First-principles data

CoPd2Ni9 in P4/mmm | EAM (force field) | conventional cell volume (Z = 1) 140.0 Å³
Al9Ni2 in #14 | r2SCAN | conventional cell volume (Z = 2) 326.7 Å³
VAlO4 in #63 | r2SCAN | conventional cell volume (24 atoms) 258.4 Å³ | volume per atom 10.77 Å³
LiNaO in #194 | r2SCAN | conventional cell volume (Z = 2) 61.98 Å³
RbGdHgSe3 in Cmcm | r2SCAN | conventional cell volume (24 atoms) 735.6 Å³
RuLa3Sr in #221 | r2SCAN | conventional cell volume (5 atoms) 186.8 Å³ | volume per atom 37.35 Å³
ThMnI6 in #148 | r²SCAN+U | conventional cell volume (hexagonal axes) 1175 Å³ | number of formula units Z 3 | volume per atom 48.97 Å³
Mo8W in #139 | PET-MAD-S 1.6 (machine-learned potential) | conventional cell volume (18 atoms) 285.1 Å³
PdCo2 in P63/mmc | PBEsol | conventional cell volume 73.30 Å³ | number of atoms in the cell 6
Ba3TiAl2O9 in P-3m1 | GAM | conventional cell volume (15 atoms) 191.9 Å³
TlSnBi in I4mm | MACE-MPA-0 (machine-learned potential) | conventional cell volume 189.1 Å³ | number of atoms in the cell 6 | volume per atom 31.52 Å³
SiSn in #186 | PBE | conventional cell volume 111.6 Å³ | number of formula units Z 2
AuPtW in #129 | EAM (force field) (remark: doubtful: it relaxed to a cell whose proportions differ from the given one's by over 8%) | conventional cell volume 98.96 Å³ | number of atoms in the cell 6
AuGa4AlSb6 in P3m1 | HISS+SOC | conventional cell volume (Z = 1) 341.2 Å³ | volume per atom 28.44 Å³
PdRh2U in #123 | r2SCAN | conventional cell volume 65.48 Å³ | number of atoms in the cell 4
NiSi2P3 in #8 | LDA | conventional cell volume (24 atoms) 402.6 Å³
ZnCdRuZr6 in #174 | r2SCAN | conventional cell volume 188.5 Å³ | number of atoms in the cell 9
Ir4ScSr in #216 | PBEsol | conventional cell volume (24 atoms) 420.1 Å³ | volume per atom 17.50 Å³
InBi3S6 in #11 | r²SCAN+rVV10 | conventional cell volume 502.6 Å³ | number of formula units Z 2
WAs in P4/nmm | r²SCAN-L | conventional cell volume 64.03 Å³ | number of formula units Z 2
SnRhScMg in #216 | r2SCAN | conventional cell volume (16 atoms) 296.3 Å³
LuLiTe2 in #164 | PBEsol | conventional cell volume (Z = 1) 105.3 Å³
WV2O6 in #162 | r2SCAN | conventional cell volume (Z = 1) 91.08 Å³ | volume per atom 10.12 Å³
PtSnS4 in #13 | HSE06 | conventional cell volume (Z = 4) 528.1 Å³
Ge2BiGaTe5 in #8 | HSE06 | conventional cell volume (Z = 2) 593.3 Å³
Li3Cl2Br in #139 | PBEsol | conventional cell volume (12 atoms) 211.3 Å³ | volume per atom 17.61 Å³
Pd4CuHg2Sn in P4/mmm | r2SCAN | conventional cell volume (Z = 1) 131.7 Å³ | volume per atom 16.46 Å³
C16H7CuN9 in P-1 | r²SCAN+rVV10 | conventional cell volume (Z = 2) 748.4 Å³
TaW7 in Immm | EAM (force field) | conventional cell volume 257.0 Å³ | number of atoms in the cell 16
Ti3HfO5 in #2 | r²SCAN+U | conventional cell volume 856.8 Å³ | number of formula units Z 8
Pt2ScLaGe2 in #164 | r2SCAN | conventional cell volume 119.4 Å³ | number of atoms in the cell 6
orthorhombic IrV | LDA | conventional cell volume 104.8 Å³ | number of formula units Z 4